DFT results

Formula & Symmetry & System & Theory & Remark & Result \\
\hline
CeCu2Si2 & #139 & - & DFT (r2SCAN) & - & formation energy -0.6 eV/atom \\
NiPd2Cu2 & #12 & - & DFT (r2SCAN) & - & field gradient Vzz (Ni) -3.31 ×10²¹ V/m²; field gradient's asymmetry (Ni) 0.26; quadrupole coupling size (Ni) 13.0 MHz; highest NQR line (Ni) 6.55 MHz; field gradient Vzz (Pd) -2.75 ×10²¹ V/m²; field gradient's asymmetry (Pd) 0.24 \\
molybdenum diarsenide & #12 & under 20 GPa pressure & DFT (PBEsol) & without LO-TO splitting & highest zone-center phonon 370 cm-1 \\
tetragonal LaVO4 & I41/amd & - & HSEsol & - & magnetic moment 0.0 μB/atom \\
Sr4SeS3 & C2/m & N on Se's site & r2SCAN+rVV10 with HSE06 band edges & - & zero phonon line (electron capture at charge 0) 1.67 eV; relaxation energy (electron capture at charge 0) 0.70 eV; mean phonon energy (electron capture at charge 0) 20 meV; lower bound on the Huang Rhys factor (electron capture at charge 0) 34.5; classical barrier to nonradiative capture (electron capture at charge 0) 0.33 eV; emission peak if radiative (electron capture at charge 0) 0.97 eV \\
Ga2AlAsSb2 & #156 & +2.25% strain applied along the [0001] axis & PET-OMat-S (machine-learned potential) & - & lowest optical phonon at the zone centre (negative if imaginary) 44.86 cm⁻¹ \\
silver arsenide & #139 & - & DFT (r2SCAN) & - & mean Bader basin volume (Ag) 17.1 Å³; mean Bader basin volume (As) 20.0 Å³ \\
Ni5(PO4)4 & #2 & - & r2SCAN+U & - & volume 11 Å³/atom \\
Sn4SSeTe2 & #160 & - & DFT (r2SCAN) & - & density 5.915 g/cm³; mean distance to the nearest neighbour 2.946 Å; lattice constant a 4.333 Å; lattice constant c 43.57 Å; mean distance from the Sn site to its 6 nearest neighbours 3.101 Å \\
YSc3Ru2 & P4/mmm & - & DFT (r2SCAN) & - & states at the Fermi level per eV per atom of its element (Y 4d) 1.55; states at the Fermi level per eV per atom of its element (Sc 3d) 0.49; states at the Fermi level per eV per atom of its element (Ru 4d) 0.26 \\
TeSe2 & #5 & +0.8% strain applied along the [010] axis & optB86b-vdW & doubtful: it relaxed to a cell whose proportions differ from the given one's by over 8% & lowest optical phonon at the zone centre (negative if imaginary) 96.82 cm⁻¹ \\
tetragonal TiAl(001) deposited on hexagonal ZnO(10-10) & - & - & r2SCAN+rVV10 & - & shortest distance across 1.93 Å; interface dipole 0.317 eV \\
amorphous Hf25.9Ta5.2La1.6O67.3 & - & - & r2SCAN+rVV10 & a learned potential made the glass & density 9.097 g/cm³; Young's modulus 141.016 GPa; mean coordination of the cations 6.381; mean bond length 2.108 Å; formation energy -3.627 eV/atom \\
hexagonal perovskite Ba5Ta4O15 & - & +1.6% strain applied along the [1-100] axis & DFT (PBEsol) & - & energy relative to the unstrained cell 2.197 meV/atom; uniaxial stress, positive in tension 3.082 GPa \\
orthorhombic GeSe(001) deposited on monoclinic BiVO4(010) & - & - & r2SCAN+rVV10 with HSE06 band edges & - & valence offset (film less substrate) 2.48 eV \\
LaNiRhSi2 & P4/nmm & - & DFT (r2SCAN) & - & wavelength (dip in reflectance) 630 nm; reflectance (dip in reflectance) 44 % \\
CoAu5 & #65 & - & PBEsol+SOC & not the ground state & computed band gap 0.0 eV \\
MgInAlSe4 & #82 & - & PET-MAD-S 1.6 (machine-learned potential) & without LO-TO splitting & highest zone-center phonon 366 cm-1 \\
amorphous LaAlO3 & - & Pb dopant on an Al site (Pb_Al), site average & DFT (r2SCAN) & the same calculation in HSE06 failed its lab check; a learned potential made the glass & transition level above valence band (+1/0) 1.43 eV; transition level above valence band (0/-1) 1.19 eV; transition level above valence band (+1/-1) 1.31 eV \\
SrCaScO3Cl & P4/nmm & (001) surface & r2SCAN+rVV10 & - & surface energy 0.3 J/m2 \\
zinc molybdate & #12 & - & r2SCAN shifted to the HSE06 gap & - & onset of direct absorption at 1 per μm 5.07 eV; computed onset above band gap 0.14 eV; onset of direct absorption at 10 per μm 5.26 eV; direct absorption at 589 nm 0.00 per μm; efficiency of an ideal solar cell 0.5 μm thick by direct absorption 0.0 % \\
CdGeN2 & I-42d & -0.8% biaxial strain in the (001) plane & DD-r2SCANH & - & computed band gap 2.2 eV \\
dwornikite (NiSO4·H2O) & - & - & r2SCAN+U & - & rms displacement along one axis at 0 K (Ni) 0.041 Å; rms displacement along one axis at 0 K (H) 0.130 Å; rms displacement along one axis at 0 K (S) 0.040 Å; rms displacement along one axis at 0 K (O) 0.060 Å \\
PbSiC2 & #25 & under 1.5 GPa pressure & DFT (LDA) & - & volume 14 Å³/atom \\
HfW2TiO8 & #35 & neutral Hf antisite on the W site (Hf_W) (site 2 of 2), 24-atom supercell & DFT (PBEsol) & - & density of states within about 0.4 eV of the Fermi level 0.343 states/eV per atom \\
ScRhIrZn & #47 & - & DFT (r2SCAN) & - & states at Fermi level with spin-orbit coupling 0.37 per eV per atom; cohesive energy with spin-orbit coupling 5.03 eV/atom \\
LiScNiSi & #216 & - & DFT (r2SCAN) & without LO-TO splitting & highest zone-center phonon 456 cm-1 \\
V5P2N & #55 & - & DFT (r2SCAN) & - & formation energy -1.0 eV/atom \\
Ti2SbTe & #187 & - & r2SCAN+rVV10 & - & density 6.50 g/cm³; energy above competing phases 60 meV/atom; cohesive energy 4.44 eV/atom; states at Fermi level 0.52 per eV per atom \\
Rb2CeCoO4 & #82 & - & r2SCAN+U & - & largest spin moment within a sphere 2.48 μB \\
3R-CaSi2 & R-3m & electrons & r2SCAN + spin-orbit coupling & The undoped crystal's own electrons and holes change the coefficient by 10 μV/K or more up to 10²¹ per cm³ at 300 K, up to 10²¹ at 600 K and up to 10²¹ at 900 K, and the second set's often at heavier doping and lower temperature too. Those values hang on the overlap, and on giving electrons and holes the same relaxation time. r2SCAN can close a real gap & highest power factor over relaxation time (300 K) 16 ×10¹⁰ W/(m K² s); highest power factor over relaxation time (600 K) 45 ×10¹⁰ W/(m K² s); highest power factor over relaxation time (900 K) 70 ×10¹⁰ W/(m K² s) \\
ZrAuIn & F-43m & at 600 K & DFT (r2SCAN) & - & cubic forces at classical thermal displacements percent of harmonic 21; four phonon percent of heat carrying phonons scattering 10; tunnelling percent of conductivity 1 \\